DFT results

Calculations on conduction electrons in BaS$_4$O$_{13}$ (C2/c) with HSE06+SOC yield a max. power factor/τ (T = 300 K) of 3.4 ×10¹⁰ W/(m K² s), a max. power factor/τ (T = 600 K) of 8.3 ×10¹⁰ W/(m K² s) and a max. power factor/τ (T = 900 K) of 12 ×10¹⁰ W/(m K² s).
Calculations on holes in AgCu3In4Te8 (P1) with HSE06+SOC yield a max. power factor/τ (T = 300 K) of 4.9 ×10¹⁰ W/(m K² s), a max. power factor/τ (T = 600 K) of 14 ×10¹⁰ W/(m K² s) and a max. power factor/τ (T = 900 K) of 25 ×10¹⁰ W/(m K² s).
Calculations on conduction electrons in Rb$_6$AlSb$_3$ (P2$_1$/m) with HSE06+SOC yield a max. power factor/τ (T = 300 K) of 2.9 ×10¹⁰ W/(m K² s) and a max. power factor/τ (T = 900 K) of 13 ×10¹⁰ W/(m K² s).
With HSE06+SOC, we obtain for holes in NbSbO4 (Pnna) a max. power factor/τ (T = 300 K) of 10 ×10¹⁰ W/(m K² s), a max. power factor/τ (T = 600 K) of 23 ×10¹⁰ W/(m K² s) and a max. power factor/τ (T = 900 K) of 32 ×10¹⁰ W/(m K² s).
Calculations on conduction electrons in zinc germanium nitride (P2$_1$/c) with r2SCAN+SOC yield a max. power factor/τ (T = 300 K) of 1.8 ×10¹⁰ W/(m K² s), a max. power factor/τ (T = 600 K) of 5.0 ×10¹⁰ W/(m K² s) and a max. power factor/τ (T = 900 K) of 9.0 ×10¹⁰ W/(m K² s).
With r2SCAN+SOC, we obtain for p-type carriers in weinschenkite (YPO$_4$·2H$_2$O) (remark: The holes are so heavy that they may hop rather than move in bands, which the calculation assumes) a max. power factor/τ (T = 300 K) of 13 ×10¹⁰ W/(m K² s), a max. power factor/τ (T = 600 K) of 17 ×10¹⁰ W/(m K² s) and a max. power factor/τ (T = 900 K) of 18 ×10¹⁰ W/(m K² s).
With r2SCAN+SOC, we obtain for p-type carriers in ordered Ba$_{1.5}$Sr$_{0.5}$Sn (Ibam) (remark: The undoped crystal's own electrons and holes change the coefficient by 10 μV/K or more up to 10¹⁸ per cm³ at 300 K, up to 10¹⁹ at 600 K and up to 10²⁰ at 900 K, and the second set's often at heavier doping and lower temperature too. Those values hang on the gap, and on giving electrons and holes the same relaxation time. r2SCAN usually makes a gap too narrow) a max. power factor/τ (T = 300 K) of 4.2 ×10¹⁰ W/(m K² s), a max. power factor/τ (T = 600 K) of 13 ×10¹⁰ W/(m K² s) and a max. power factor/τ (T = 900 K) of 21 ×10¹⁰ W/(m K² s).
Calculations on conduction electrons in ordered Ca$_2$Ge$_{0.5}$Si$_{0.5}$ (R-3m) with r2SCAN+SOC (remark: The undoped crystal's own electrons and holes change the coefficient by 10 μV/K or more up to 10¹⁸ per cm³ at 600 K and up to 10¹⁹ at 900 K, and the second set's often at heavier doping and lower temperature too. Those values hang on the gap, and on giving electrons and holes the same relaxation time. r2SCAN usually makes a gap too narrow) yield a max. power factor/τ (T = 300 K) of 8.0 ×10¹⁰ W/(m K² s), a max. power factor/τ (T = 600 K) of 22 ×10¹⁰ W/(m K² s) and a max. power factor/τ (T = 900 K) of 40 ×10¹⁰ W/(m K² s).